Computed values

r²SCAN+D3(BJ)-ATM gives NaLi2AgI4 (I-4) a ΔE relative to the I-42m configuration of -1.578 meV/atom.